Calculated properties

r2SCAN predicts that VMoRh₆ (space group P4/mmm) has a mean Bader charge (V) of 1.29 e, a mean Bader charge (Mo) of 1.04 e and a mean Bader charge (Rh) of -0.39 e.

r2SCAN gives Mg₂InTi₃S₈ (space group R3̄m) an electrons per atom (filled shells, In 5s) of 1.0, a band centre from the Fermi level (filled shells, In 5s) of -7.29 eV, an electrons per atom (filled shells, In 5p) of 1.6, an electrons per atom (filled shells, Ti 3d) of 2.6, a band centre from the Fermi level (filled shells, Ti 3d) of -2.72 eV and an electrons per atom (filled shells, S 3p) of 4.9.

HSE06 predicts that Rb₂YbCuCl₆ (space group Fm3̄m) has a calculated band gap of 1.28 eV.

r2SCAN predicts that the (100) surface of LaTi₂Al₂₀ (space group Fd3̄m) (terminated by 2 Al, with LaAl₄ beneath) has a work function of 4.01 eV.

r2SCAN gives ScFe₄Ge₂ (space group P4₂/mnm) a calculated band gap of 0.00 eV.

r2SCAN gives tetragonal CaFeAsF a rms displacement along one axis at 298 K (Ca) of 0.093 Å, a rms displacement along one axis at 298 K (Fe) of 0.086 Å, a rms displacement along one axis at 298 K (As) of 0.085 Å and a rms displacement along one axis at 298 K (F) of 0.097 Å.

HSE06 gives Na₃Ca₂US₆ (space group C2/m) a calculated least direct gap of 3.01 eV.

r²SCAN+U shifted to the HSE06 gap gives K₂MnF₅·H₂O (space group P2₁/m) a refractive index at 589 nm (along b) of 1.44, a refractive index at 589 nm (at 25° from c) of 1.47 and a refractive index at 589 nm (at 19° from a) of 1.48. Experiment gives K2MnF5·H2O (P21/m) a refractive index of 1.405 (single crystal, at 620 nm, least principal value).

HSE06 gives La₄Al₆O₁₅ (space group C2/c) a calculated band gap of 6.13 eV.

r2SCAN predicts that SrCuScS₃ (space group Cmcm) (300 K) has a lattice thermal conductivity of 2.8 W/(m K), an isotopically pure lattice thermal conductivity of 2.8 W/(m K), a lattice thermal conductivity in 100 nm grains of 2.1 W/(m K), a lattice thermal diffusivity of 1.5 mm²/s, an isochoric heat capacity of 1.90 MJ/(m³ K) and a heat capacity weighted anharmonic linewidth percent of frequency of 2.5.

r²SCAN+rVV10 predicts that K₃YSb₂Se₆ (space group C2/m) has a field gradient Vzz (Y) of 1.92 ×10²¹ V/m², a field gradient's asymmetry (Y) of 0.04, a field gradient Vzz (Sb) of -1.07 ×10²¹ V/m², a field gradient's asymmetry (Sb) of 0.02, a quadrupole coupling size (Sb) of 14.0 MHz and a highest NQR line (Sb) of 4.20 MHz.

HSE06, on the structure from r²SCANh, of the electrons alone, at long wavelengths gives barium hexatitanate (space group P1̄) a refractive index in HSE06 of 2.250 and a birefringence in HSE06 of 0.077.

r²SCAN+rVV10 gives caesium sulphide (space group P6₃/mmc) a bulk over shear modulus of 2.28, a longitudinal sound speed of 2.73 km/s, a transverse sound speed of 1.43 km/s, a mean sound speed of 1.60 km/s, a Debye temperature of 143 K and a minimum lattice thermal conductivity of 0.28 W/(m K).

r²SCAN + spin-orbit coupling predicts that AgAl₃As₂Se₂ (space group P4̄m2) has a undoped Seebeck coefficient with scattering by density of states (900 K) of -862 μV/K.

r2SCAN predicts that ScIrPtIn (space group I4̄m2) has a calculated band gap with spin-orbit coupling of 0.00 eV.

r²SCAN+rVV10 gives RbAg2SbS4 (space group P3221) an energy above hull of 6 meV/atom, a cohesive energy of 3.27 eV/atom, a density of 4.36 g/cm³ and a formation energy with spin-orbit coupling of -0.481 eV/atom.